Computed values

At the r2SCAN level, the scandium platinum silicide Sc2Pt3Si2 in Pbam shows a unit cell volume of 224.4 Å³ and a number of formula units Z of 2.
According to SevenNet-l3i5 (machine-learned potential), CsAgTe in P63/mmc has a unit cell volume of 232.0 Å³, a number of formula units Z of 2 and a volume per atom of 38.66 Å³.
According to HSE06, La2Mn2O3Te2 in I4/mmm has a cell volume V of 362.4 Å³ and a number of atoms in the cell of 18.
At the PBEsol level, intermetallic Mo2Ir5Pt in Amm2 shows a unit cell volume (16 atoms) of 229.6 Å³.